formula  symmetry  case  theory  remark  result
3C-silicon carbide  F-43m, no. 216  Al replacing Si (Al(Si))  HSE06 hybrid DFT  Al_Si(0) may not be converged  net spin moment (charge 0) 1 μB
wurtzite aluminum nitride  P63mc, no. 186  Fe replacing Al (Fe(Al))  HSE06 hybrid DFT  -  net spin moment (charge +1) 4 μB; net spin moment (charge 0) 5 μB; net spin moment (charge -1) 4 μB
monoclinic zirconia  -  O self-interstitial paired with Nb replacing Zr (O(i)–Nb(Zr))  HSE06 hybrid DFT  -  net spin moment (charge +2) 1 μB; net spin moment (charge -1) 0 μB; net spin moment (charge -2) 1 μB
h-BN  P63/mmc  C on N's site next to a vacancy of B  HSE06 hybrid DFT  C_N–v_B can rearrange into a lower defect  net spin moment (charge -1) 1 μB; net spin moment (charge -2) 0 μB
beta-Ga2O3  C2/m  In on Ga's site next to a vacancy of Ga  HSE06 hybrid DFT  In_Ga–v_Ga can rearrange into a lower defect  net spin moment (charge -1) 2 μB; net spin moment (charge -2) 1 μB
CuAu-I ordered InGaAs2  -  Ga monovacancy paired with Be replacing Ga (V(Ga)–Be(Ga)), an ordered alloy  HSE06 hybrid DFT  Be_Ga–v_Ga can rearrange into a lower defect; another spin is within 0.1 eV  net spin moment (charge -2) 2 μB
wurtzite zinc oxide  P63mc, no. 186  Na replacing Zn paired with Al replacing Zn (Na(Zn)–Al(Zn))  HSE06 hybrid DFT  -  net spin moment (charge 0) 0 μB
monoclinic HfO2  P21/c  La on Hf's site next to Mg on Hf's site  HSE06 hybrid DFT  the host may rearrange around La_Hf–Mg_Hf(0)  net spin moment (charge 0) 1 μB